Computed values

With r2SCAN, we obtain for Hf₃Rh₂Au₃ [No. 189] a G of 65.4 GPa, a Young's modulus E of 173 GPa, a Poisson's ratio ν of 0.33, a D_calc of 15.3 g/cm^3, a bulk modulus B of 165 GPa and a universal elastic anisotropy (A_U) of 0.05.

With r2SCAN, we obtain for ScAgAl [No. 194] a G of 52.5 GPa, a Young's modulus E of 132 GPa, a Poisson's ratio ν of 0.26, a D_calc of 5.32 g/cm^3, a bulk modulus B of 86.8 GPa and a universal elastic anisotropy (A_U) of 0.29.

Calculations on BeCdSi₂As₄ [No. 82] with r2SCAN yield a G of 46.0 GPa, a Young's modulus E of 115 GPa, a Poisson's ratio ν of 0.24, a D_calc of 4.64 g/cm^3, a bulk modulus B of 74.9 GPa and a universal elastic anisotropy (A_U) of 0.42.

With r2SCAN+rVV10, we obtain for InAsS₄ [No. 82] a G of 12 GPa and a Young's modulus E of 31 GPa.

Calculations on RhAs [No. 62] with r2SCAN yield a G of 68.9 GPa, a Young's modulus E of 182 GPa, a Poisson's ratio ν of 0.32, a D_calc of 9.46 g/cm^3, a bulk modulus B of 172 GPa and a universal elastic anisotropy (A_U) of 0.13. Experiment gives it a density of 9.72 g/cm³ (cherepanovite, natural mineral with minor Ru, Pt, Ni, calculated from X-ray cell).

Calculations on YPdGa [No. 62] with r2SCAN yield a G of 27.5 GPa, a Young's modulus E of 75.8 GPa, a Poisson's ratio ν of 0.38, a D_calc of 7.49 g/cm^3, a bulk modulus B of 102 GPa and a universal elastic anisotropy (A_U) of 1.5.

Calculations on BaCuSiTe3 [Pc] with r2SCAN+rVV10 yield a G of 14.6 GPa, a Young's modulus E of 37.3 GPa, a Poisson's ratio ν of 0.27, a D_calc of 5.46 g/cm^3, a bulk modulus B of 27.2 GPa and a universal elastic anisotropy (A_U) of 0.61. In experiments on BaCuSiTe3 (monoclinic), the density is 5.444 g/cm³ (from X-ray cell).

Calculations on CaNi₄Cu₈ [No. 139] with r2SCAN yield a G of 58.2 GPa, a Young's modulus E of 154 GPa, a Poisson's ratio ν of 0.32, a D_calc of 8.00 g/cm^3, a bulk modulus B of 141 GPa and a universal elastic anisotropy (A_U) of 0.60.

Calculations on In₃PS₃ [No. 31] with r2SCAN yield a G of 14 GPa and a Young's modulus E of 37 GPa.

With r2SCAN+rVV10, we obtain for La4SnTe3 [I4/mmm] a G of 31 GPa and a Young's modulus E of 78 GPa.

Calculations on Nb2NiRh [P4/mmm] with r2SCAN yield a G of 65.7 GPa, a Young's modulus E of 179 GPa, a Poisson's ratio ν of 0.36, a D_calc of 9.72 g/cm^3, a bulk modulus B of 219 GPa and a universal elastic anisotropy (A_U) of 3.7.

With r2SCAN+U, we obtain for TlCrO3 [Pnma] a G of 90.0 GPa, a Young's modulus E of 234 GPa, a Poisson's ratio ν of 0.30, a D_calc of 9.11 g/cm^3, a bulk modulus B of 195 GPa and a universal elastic anisotropy (A_U) of 0.04.